Computed values

Compound; Space group; Functional; Remark; Result
Ra2CaReO6; Fm-3m; r²SCAN; -; total spin moment 1.0 μB per formula unit
cubic Zr3Ba8Sb4O24; Pm-3m; r²SCAN; -; net magnetic moment 0.00 μB per formula unit
orthorhombic Y4N2Te3; Pnnm; r2SCANh; -; net moment per formula unit 0.00 μB
orthorhombic Co2Mg7O9; Cmmm; r2SCAN+U; -; total magnetic moment 0.00 μB/formula unit
Cu3Au-type Pt3V; -; r²SCAN; -; magnetic moment 1.38 μB/formula unit
perovskite potassium magnesium hydride; -; r²SCAN; -; net moment 0.00 μB/formula unit
cubic HgCe; Pm-3m; HSE06; other calculations of this phase find no net moment; total spin moment per formula unit 1.73 μB
orthorhombic Cu2NiCo2; Imm2; PBEsol; another spin order may be lower; net moment per formula unit 3.79 μB
rhombohedral U2CP; R-3m; r²SCAN; -; net magnetic moment 0.00 μB per formula unit
orthorhombic AlAc3O6; Cmc2_1; r²SCAN; -; net magnetic moment 0.00 μB/formula unit
AuGaSiF6; P2; r²SCAN; -; total spin moment 0.00 μB/formula unit
orthorhombic MnYGe; Pnma; r²SCAN; -; total spin moment per formula unit 0.00 μB